Calculated properties

Formula, Space group, Method, Result
tetragonal Ba2ZrSnO6, No. 123, r2SCAN, unit cell volume (Z = 1) 145.2 Å³
hexagonal niobium digermanide, No. 180, r2SCAN+rVV10, unit cell volume 144.3 Å³; number of atoms in the cell 9
YWGe3, P63/mmc, r2SCAN, unit cell volume (10 atoms) 189.0 Å³
triclinic BeGa4Se7, No. 1, HSEsol, unit cell volume 273.4 Å³; number of formula units Z 1
orthorhombic InAlN2, No. 31, r2SCAN+D4, unit cell volume 101.1 Å³; number of formula units Z 2
hexagonal Hf2CSb, No. 194, MS1, unit cell volume (Z = 2) 136.3 Å³
cubic DyPtBi, No. 216, PBE, unit cell volume (12 atoms) 311.6 Å³
In3Au2CuSn6, P-3m1, PBE, unit cell volume 318.8 Å³; number of atoms in the cell 12